Calculated properties

Compound & Symmetry & Method & Result \\
\hline
HfZrRh2Sb2 & #160 & DFT-r2SCAN & zz component of the Hf electric-field-gradient tensor in its principal axis system 0.33 ×10²¹ V/m²; EFG asymmetry parameter η at the Hf site 0.00; magnitude of the Hf quadrupole coupling constant 27.1 MHz; highest ν_NQR(Hf) 5.80 MHz; zz component of the Zr electric-field-gradient tensor in its principal axis system -0.166 ×10²¹ V/m²; EFG asymmetry parameter η at the Zr site 0.00 \\
Cs2RbVCl6 & #225 & r²SCAN+U+rVV10 & zz component of the Cs electric-field-gradient tensor in its principal axis system 0.39 ×10²¹ V/m²; EFG asymmetry parameter η at the Cs site 0.00; magnitude of the Cs quadrupole coupling constant 0.033 MHz; highest ν_NQR(Cs) 0.007 MHz; zz component of the Rb electric-field-gradient tensor in its principal axis system -0.04 ×10²¹ V/m²; EFG asymmetry parameter η at the Rb site 0.00 \\
Sc4AlSnN2 & #187 & DFT-r2SCAN & zz component of the N electric-field-gradient tensor in its principal axis system 0.32 ×10²¹ V/m²; EFG asymmetry parameter η at the N site 0.00; magnitude of the N quadrupole coupling constant 0.160 MHz; highest ν_NQR(N) 0.120 MHz \\
Zr3Co3Si & #12 & DFT-r2SCAN & zz component of the Si electric-field-gradient tensor in its principal axis system 2.63 ×10²¹ V/m²; EFG asymmetry parameter η at the Si site 0.32 \\
K2Na2NbW3O12 & Pmm2 & r²SCAN+U & zz component of the K electric-field-gradient tensor in its principal axis system 0.15 ×10²¹ V/m²; EFG asymmetry parameter η at the K site 0.09; magnitude of the K quadrupole coupling constant 0.222 MHz; highest ν_NQR(K) 0.111 MHz; zz component of the Na electric-field-gradient tensor in its principal axis system 0.07 ×10²¹ V/m²; EFG asymmetry parameter η at the Na site 0.77 \\
FrAlSe2 & #15 & r²SCAN+rVV10 & zz component of the Se electric-field-gradient tensor in its principal axis system -14.0 ×10²¹ V/m²; EFG asymmetry parameter η at the Se site 0.19 \\
WPt6Cu & #123 & DFT-r2SCAN & zz component of the W electric-field-gradient tensor in its principal axis system 2.97 ×10²¹ V/m²; EFG asymmetry parameter η at the W site 0.00; zz component of the Cu electric-field-gradient tensor in its principal axis system 2.57 ×10²¹ V/m²; EFG asymmetry parameter η at the Cu site 0.00; magnitude of the Cu quadrupole coupling constant 13.7 MHz; highest ν_NQR(Cu) 6.83 MHz \\
Ba3SrAs3 & #198 & r²SCAN+rVV10 & zz component of the Sr electric-field-gradient tensor in its principal axis system -2.19 ×10²¹ V/m²; EFG asymmetry parameter η at the Sr site 0.00; magnitude of the Sr quadrupole coupling constant 16.1 MHz; highest ν_NQR(Sr) 2.69 MHz; zz component of the As electric-field-gradient tensor in its principal axis system 2.95 ×10²¹ V/m²; EFG asymmetry parameter η at the As site 0.82 \\
Ca2FeVO6 & #14 & r²SCAN+U & zz component of the V electric-field-gradient tensor in its principal axis system -0.53 ×10²¹ V/m²; EFG asymmetry parameter η at the V site 0.90; magnitude of the V quadrupole coupling constant 0.664 MHz; highest ν_NQR(V) 0.130 MHz \\
hexagonal Dy(OH)3 & #176 & DFT-r2SCAN & zz component of the O electric-field-gradient tensor in its principal axis system 12.7 ×10²¹ V/m²; EFG asymmetry parameter η at the O site 0.05; magnitude of the O quadrupole coupling constant 7.89 MHz; highest ν_NQR(O) 2.37 MHz; zz component of the H electric-field-gradient tensor in its principal axis system 4.51 ×10²¹ V/m²; EFG asymmetry parameter η at the H site 0.01 \\
La2PdPtSi4 & #38 & DFT-r2SCAN & zz component of the Pd electric-field-gradient tensor in its principal axis system 2.40 ×10²¹ V/m²; EFG asymmetry parameter η at the Pd site 0.90; magnitude of the Pd quadrupole coupling constant 38.2 MHz; highest ν_NQR(Pd) 10.3 MHz \\
Zr2VB6 & #191 & DFT-r2SCAN & zz component of the Zr electric-field-gradient tensor in its principal axis system 3.86 ×10²¹ V/m²; EFG asymmetry parameter η at the Zr site 0.01; magnitude of the Zr quadrupole coupling constant 16.4 MHz; highest ν_NQR(Zr) 4.93 MHz; zz component of the V electric-field-gradient tensor in its principal axis system -0.71 ×10²¹ V/m²; EFG asymmetry parameter η at the V site 0.02 \\
PtGa2I6Cl2 & #12 & r²SCAN+rVV10 & zz component of the Ga electric-field-gradient tensor in its principal axis system 7.49 ×10²¹ V/m²; EFG asymmetry parameter η at the Ga site 0.82; magnitude of the Ga quadrupole coupling constant 31.0 MHz; highest ν_NQR(Ga) 17.1 MHz; zz component of the Cl electric-field-gradient tensor in its principal axis system 19.4 ×10²¹ V/m²; EFG asymmetry parameter η at the Cl site 0.01 \\
TlAg2AsSe4 & #23 & r²SCAN+rVV10 & zz component of the Tl electric-field-gradient tensor in its principal axis system -1.59 ×10²¹ V/m²; EFG asymmetry parameter η at the Tl site 0.93; zz component of the Ag electric-field-gradient tensor in its principal axis system -11.1 ×10²¹ V/m²; EFG asymmetry parameter η at the Ag site 0.47; zz component of the As electric-field-gradient tensor in its principal axis system -0.99 ×10²¹ V/m²; EFG asymmetry parameter η at the As site 0.50 \\
ZrPdGa2 & #62 & DFT-r2SCAN & zz component of the Zr electric-field-gradient tensor in its principal axis system -1.82 ×10²¹ V/m²; EFG asymmetry parameter η at the Zr site 0.56; magnitude of the Zr quadrupole coupling constant 7.75 MHz; highest ν_NQR(Zr) 2.21 MHz; zz component of the Pd electric-field-gradient tensor in its principal axis system -2.36 ×10²¹ V/m²; EFG asymmetry parameter η at the Pd site 0.69 \\
Mn2CoIr9 & #123 & DFT-r2SCAN & zz component of the Mn electric-field-gradient tensor in its principal axis system -1.14 ×10²¹ V/m²; EFG asymmetry parameter η at the Mn site 0.00; magnitude of the Mn quadrupole coupling constant 9.07 MHz; highest ν_NQR(Mn) 2.72 MHz; zz component of the Co electric-field-gradient tensor in its principal axis system -1.42 ×10²¹ V/m²; EFG asymmetry parameter η at the Co site 0.00 \\
Ti2SbP & #160 & DFT-r2SCAN & zz component of the Sb electric-field-gradient tensor in its principal axis system -5.04 ×10²¹ V/m²; EFG asymmetry parameter η at the Sb site 0.00; magnitude of the Sb quadrupole coupling constant 66.2 MHz; highest ν_NQR(Sb) 19.9 MHz; zz component of the P electric-field-gradient tensor in its principal axis system 1.35 ×10²¹ V/m²; EFG asymmetry parameter η at the P site 0.00 \\
VOBrCl & C2 & r²SCAN+U+rVV10 & zz component of the Cl electric-field-gradient tensor in its principal axis system -11.9 ×10²¹ V/m²; EFG asymmetry parameter η at the Cl site 0.24; magnitude of the Cl quadrupole coupling constant 23.4 MHz; highest ν_NQR(Cl) 11.8 MHz \\
KLiThTe3 & #63 & r²SCAN+rVV10 & zz component of the K electric-field-gradient tensor in its principal axis system 0.28 ×10²¹ V/m²; EFG asymmetry parameter η at the K site 0.82; magnitude of the K quadrupole coupling constant 0.402 MHz; highest ν_NQR(K) 0.222 MHz; zz component of the Li electric-field-gradient tensor in its principal axis system -0.033 ×10²¹ V/m²; EFG asymmetry parameter η at the Li site 0.46 \\
BaAg2AuBr8 & P-1 & r²SCAN+rVV10 & zz component of the Ba electric-field-gradient tensor in its principal axis system 8.38 ×10²¹ V/m²; EFG asymmetry parameter η at the Ba site 0.74; magnitude of the Ba quadrupole coupling constant 47.8 MHz; highest ν_NQR(Ba) 26.0 MHz \\
BaNbTeO6 & #163 & DFT-r2SCAN & zz component of the Ba electric-field-gradient tensor in its principal axis system -2.87 ×10²¹ V/m²; EFG asymmetry parameter η at the Ba site 0.00; magnitude of the Ba quadrupole coupling constant 16.4 MHz; highest ν_NQR(Ba) 8.18 MHz; zz component of the Nb electric-field-gradient tensor in its principal axis system -2.61 ×10²¹ V/m²; EFG asymmetry parameter η at the Nb site 0.00 \\
CuGeO3 & #148 & DFT-r2SCAN & zz component of the Cu electric-field-gradient tensor in its principal axis system -7.15 ×10²¹ V/m²; EFG asymmetry parameter η at the Cu site 0.05; magnitude of the Cu quadrupole coupling constant 38.0 MHz; highest ν_NQR(Cu) 19.0 MHz; zz component of the Ge electric-field-gradient tensor in its principal axis system 2.66 ×10²¹ V/m²; EFG asymmetry parameter η at the Ge site 0.97 \\
PaSe2S & #11 & r²SCAN+rVV10 & zz component of the S electric-field-gradient tensor in its principal axis system 1.66 ×10²¹ V/m²; EFG asymmetry parameter η at the S site 0.39; magnitude of the S quadrupole coupling constant 2.78 MHz; highest ν_NQR(S) 1.43 MHz \\
La2TaIr3Si4 & #115 & DFT-r2SCAN & zz component of the La electric-field-gradient tensor in its principal axis system 3.40 ×10²¹ V/m²; EFG asymmetry parameter η at the La site 0.33; magnitude of the La quadrupole coupling constant 17.0 MHz; highest ν_NQR(La) 3.59 MHz; EFG asymmetry parameter η at the Ta site 0.00 \\
Li2MnOF3 & P41 & r²SCAN+U & zz component of the Mn electric-field-gradient tensor in its principal axis system -1.51 ×10²¹ V/m²; EFG asymmetry parameter η at the Mn site 0.26; magnitude of the Mn quadrupole coupling constant 12.1 MHz; highest ν_NQR(Mn) 3.57 MHz; zz component of the O electric-field-gradient tensor in its principal axis system -7.32 ×10²¹ V/m²; EFG asymmetry parameter η at the O site 0.76 \\
CaAu4Zn2Sn & R-3m & DFT-r2SCAN & zz component of the Ca electric-field-gradient tensor in its principal axis system -0.25 ×10²¹ V/m²; EFG asymmetry parameter η at the Ca site 0.00; magnitude of the Ca quadrupole coupling constant 0.242 MHz; highest ν_NQR(Ca) 0.052 MHz; zz component of the Zn electric-field-gradient tensor in its principal axis system 7.26 ×10²¹ V/m²; EFG asymmetry parameter η at the Zn site 0.00 \\
Ti5PdIn4 & #123 & DFT-r2SCAN & zz component of the Pd electric-field-gradient tensor in its principal axis system -5.54 ×10²¹ V/m²; EFG asymmetry parameter η at the Pd site 0.00; magnitude of the Pd quadrupole coupling constant 88.4 MHz; highest ν_NQR(Pd) 26.5 MHz \\
LaPdPtAl & R3m & DFT-r2SCAN & zz component of the La electric-field-gradient tensor in its principal axis system -12.1 ×10²¹ V/m²; EFG asymmetry parameter η at the La site 0.00; magnitude of the La quadrupole coupling constant 60.5 MHz; highest ν_NQR(La) 13.0 MHz; zz component of the Pd electric-field-gradient tensor in its principal axis system 9.03 ×10²¹ V/m²; EFG asymmetry parameter η at the Pd site 0.00 \\
Fe14GaGe & Cmmm & DFT-r2SCAN & zz component of the Ga electric-field-gradient tensor in its principal axis system 4.41 ×10²¹ V/m²; EFG asymmetry parameter η at the Ga site 0.24; magnitude of the Ga quadrupole coupling constant 18.2 MHz; highest ν_NQR(Ga) 9.21 MHz; zz component of the Ge electric-field-gradient tensor in its principal axis system 2.88 ×10²¹ V/m²; EFG asymmetry parameter η at the Ge site 0.59 \\
Mg2Ni2AuZn5 & #127 & DFT-r2SCAN & zz component of the Mg electric-field-gradient tensor in its principal axis system -2.46 ×10²¹ V/m²; EFG asymmetry parameter η at the Mg site 0.20; magnitude of the Mg quadrupole coupling constant 11.8 MHz; highest ν_NQR(Mg) 3.52 MHz; EFG asymmetry parameter η at the Ni site 1 \\
Ca4TcN5 & I4 & DFT-r2SCAN & zz component of the Ca electric-field-gradient tensor in its principal axis system -2.52 ×10²¹ V/m²; EFG asymmetry parameter η at the Ca site 0.26; magnitude of the Ca quadrupole coupling constant 2.49 MHz; highest ν_NQR(Ca) 0.530 MHz; zz component of the Tc electric-field-gradient tensor in its principal axis system 20.4 ×10²¹ V/m²; EFG asymmetry parameter η at the Tc site 0.00 \\
La2Pd4Sb3As & #115 & DFT-r2SCAN & zz component of the La electric-field-gradient tensor in its principal axis system 1.05 ×10²¹ V/m²; EFG asymmetry parameter η at the La site 0.47; magnitude of the La quadrupole coupling constant 5.25 MHz; highest ν_NQR(La) 1.10 MHz; zz component of the As electric-field-gradient tensor in its principal axis system -11.7 ×10²¹ V/m²; EFG asymmetry parameter η at the As site 0.00 \\